First-principles data

With r2SCAN+rVV10 with HSE06 band edges, we obtain for Mo(110) on Y2SiO5(−111) (X2 oxyorthosilicate structure) an electron injection barrier of 2.41 eV.
Calculations on trigonal NiLa6Ge2S14 (space group P3, trigonal) with DFT-r2SCAN yield an rms atomic displacement of lanthanum per Cartesian direction at 298 K of 0.089 Å, an rms atomic displacement of nickel per Cartesian direction at 298 K of 0.106 Å, an rms atomic displacement of germanium per Cartesian direction at 298 K of 0.086 Å and an rms atomic displacement of sulfur per Cartesian direction at 298 K of 0.096 Å.
With r2SCAN+U, we obtain for manganochromite (Cr2MnO4) a density of 4.91 g/cm³ and an E_compound − E_competing phases of -46 meV per atom. Experimentally, Cr2MnO4 (Fd-3m) has a density of 4.97 g/cm³ (spinel).
With DFT-r2SCAN, we obtain for Ta3WMo8 (space group Immm) an absorption cross section per particle volume (C_abs/V) for a small sphere immersed in water, 400 to 700 nm of 9.7 μm²/μm³ and an absorption cross section per particle volume (C_abs/V) for a small sphere immersed in water, 700 to 1350 nm of 4.0 μm²/μm³.